First-principles data

At the MACE-MPA-0 (machine-learned potential) level, rhombohedral InGaO3 in R32, no. 155 shows a unit cell volume (hexagonal axes) of 346.5 Å³ and a number of formula units Z of 6.

At the PET-MAD-S 1.6 (machine-learned potential) level, Y2ScAl3N6 in C2/m shows a unit cell volume (24 atoms) of 261.0 Å³.

At the r2SCAN+D4 level, orthorhombic NaCuF3 in Pnma, no. 62 shows a unit cell volume (20 atoms) of 230.1 Å³ and a volume per atom of 11.50 Å³.

At the r2SCAN+rVV10 level, orthorhombic CuTiSbS4 in Pmn21, no. 31 shows a unit cell volume (14 atoms) of 280.1 Å³.

According to PBEsol, tetragonal ordered CdS0.5Te0.5 in I-42d, no. 122 has a unit cell volume of 461.7 Å³ and a number of atoms in the cell of 16.

According to r²SCAN, monoclinic Bi10Cu11Sb2S23 in Pm, no. 6 has a unit cell volume of 1041 Å³ and a number of atoms in the cell of 46.

According to r²SCAN, rhombohedral LiRhSeS in R3m, no. 160 has a unit cell volume (hexagonal axes, Z = 3) of 206.4 Å³ and a volume per atom of 17.20 Å³.

At the SevenNet-l3i5 (machine-learned potential) level, Ag3In4Sb in Pm shows a unit cell volume (Z = 1) of 196.1 Å³.

According to PET-OMat-S (machine-learned potential), AgHg2GaSe4 in I-42m has a unit cell volume of 451.9 Å³ and a number of formula units Z of 2.

According to AM05, δ-YH2 has a unit cell volume of 137.3 Å³, a number of formula units Z of 4 and a volume per atom of 11.44 Å³.

According to LAK, tetragonal MgGeAs2 in I-42d, no. 122 has a unit cell volume of 409.2 Å³ and a number of formula units Z of 4.

At the MEAM (force field) level, tetragonal Mn2FeNi9 in P4/mmm, no. 123 shows a unit cell volume of 135.3 Å³ and a number of atoms in the cell of 12.